Simulation summary

Q: What does SevenNet-0 (machine-learned potential) give for the Ca-Cu-Zn compound Ca4Cu3Zn (Pmm2)?
A: The volume of the conventional unit cell is 196.0 Å³ and the number of atoms in the cell is 8.

Task: estimate the r2SCAN result for Ni4AlGe3 (R3).
Answer: volume of the conventional unit cell (hexagonal axes, 24 atoms) 298.1 Å³

Q: What does r2SCAN give for niobium gallium boride (Nb3GaB4) (P-6m2)?
A: The volume of the conventional unit cell is 90.24 Å³, the number of formula units Z is 1 and the volume per atom is 11.28 Å³.

Task: estimate the PBE result for silver chloride (AgCl) (P63mc).
Answer: volume of the conventional unit cell 110.9 Å³, number of formula units Z 2 and volume per atom 27.72 Å³

Q: What does r2SCAN+rVV10 give for Pb4SSeTe2 (Pm)?
A: The volume of the conventional unit cell (8 atoms) is 255.2 Å³.

Task: estimate the r2SCAN+rVV10 result for magnesium beryllium chloride (MgBe2Cl6) (C2/m).
Answer: volume of the conventional unit cell 753.1 Å³, number of formula units Z 4 and volume per atom 20.92 Å³

Task: estimate the PBEsol result for strontium gallium tantalate (Sr2GaTaO6) (Fm-3m).
Answer: volume of the conventional unit cell 486.9 Å³, number of formula units Z 4 and volume per atom 12.17 Å³

Q: What does PBEsol give for the Mn-Fe-Co-Ni compound MnFe3Co3Ni (P4mm)?
A: The volume of the conventional unit cell is 89.06 Å³ and the number of atoms in the cell is 8.

Task: estimate the PBEsol result for SiGe2 (Pnnm).
Answer: volume of the conventional unit cell 107.0 Å³ and number of formula units Z 2

Q: What does r2SCAN+rVV10 give for Rb3BP2 (C2/c)?
A: The volume of the conventional unit cell is 763.0 Å³ and the number of atoms in the cell is 24.

Task: estimate the r2SCAN+rVV10 result for palladium protactinium iodide (PdPaI6) (C2/m).
Answer: volume of the conventional unit cell 617.4 Å³ and number of formula units Z 2

Q: What does r2SCAN+rVV10 give for MoTiSSe3 (Pm)?
A: The volume of the conventional unit cell is 122.4 Å³ and the number of atoms in the cell is 6.

Q: What does PBEsol give for the Mn-Sn-Pb compound Mn2SnPb3 (Fmm2)?
A: The volume of the conventional unit cell is 518.8 Å³ and the number of atoms in the cell is 24.

Q: What does HSE06 give for gold copper gallium oxide (AuCuGa2O4) (P-6m2)?
A: The volume of the conventional unit cell is 92.14 Å³ and the number of formula units Z is 1.

Q: What does PET-OMAD-S (machine-learned potential) give for the Rh-Cu-Al compound Rh2CuAl3 (P4/mmm)?
A: The volume of the conventional unit cell (Z = 1) is 78.18 Å³ and the volume per atom is 13.03 Å³.

Q: What does HSE06 give for C16 Zr2Ni (I4/mcm)?
A: The volume of the conventional unit cell (12 atoms) is 219.4 Å³ and the volume per atom is 18.28 Å³.

Task: estimate the PBEsol result for MgZn3Hg2S2Se4 (Cm).
Answer: volume of the conventional unit cell (24 atoms) 573.1 Å³

Q: What does HSE06 give for nickel aluminum germanide (NiAlGe) (F-43m)?
A: The volume of the conventional unit cell is 174.5 Å³, the number of formula units Z is 4 and the volume per atom is 14.54 Å³.

Task: estimate the SevenNet-l3i5+D3(BJ) (machine-learned potential) result for As2Te2Se (R3m).
Answer: volume of the conventional unit cell (hexagonal axes) 370.6 Å³ and number of formula units Z 3

Task: estimate the r2SCAN result for InAl3NSb3 (R3m).
Answer: volume of the conventional unit cell (hexagonal axes, Z = 3) 616.0 Å³

Q: What does r2SCAN+SOC give for the Rh-Pt compound Rh2Pt (I4/mmm)?
A: The volume of the conventional unit cell (Z = 2) is 85.50 Å³.

Task: estimate the r2SCAN result for Ba2CoSn (R3m).
Answer: volume of the conventional unit cell (hexagonal axes, Z = 3) 505.4 Å³

Q: What does r2SCAN give for AlBC2 (R-3m)?
A: The volume of the conventional unit cell (hexagonal axes) is 317.2 Å³, the number of formula units Z is 9 and the volume per atom is 8.810 Å³.

Task: estimate the r2SCAN result for strontium tantalum oxide (Sr24Ta8O43) (P1).
Answer: volume of the conventional unit cell 1195 Å³, number of formula units Z 1 and volume per atom 15.93 Å³

Task: estimate the r2SCAN result for europium(II) phosphate (Eu3(PO4)2) (P-3).
Answer: volume of the conventional unit cell 216.7 Å³ and number of formula units Z 1

Task: estimate the PBEsol result for Ta6NbWC4N4 (Fmm2).
Answer: volume of the conventional unit cell 692.9 Å³, number of atoms in the cell 64 and volume per atom 10.83 Å³

Task: estimate the r2SCAN result for erbium rhodium silicide (Er2RhSi3) (P63/mmc).
Answer: volume of the conventional unit cell (Z = 4) 442.8 Å³

Task: estimate the rMS-RPBEl result for GeSi7C2 (Imm2).
Answer: volume of the conventional unit cell 318.3 Å³ and number of formula units Z 2

Q: What does SevenNet-0 (machine-learned potential) give for Cu2HgGeSeTe3 (Cm)?
A: The volume of the conventional unit cell is 452.2 Å³ and the number of atoms in the cell is 16.

Q: What does PBEsol give for Ti2CN (R-3m)?
A: The volume of the conventional unit cell (hexagonal axes, 12 atoms) is 115.0 Å³.

Q: What does r2SCAN give for lithium calcium phosphide (Li4CaP2) (R-3m)?
A: The volume of the conventional unit cell (hexagonal axes, Z = 3) is 348.0 Å³.

Q: What does HSE06 give for scandium indium telluride (ScInTe3) (Cmc21)?
A: The volume of the conventional unit cell (20 atoms) is 704.0 Å³.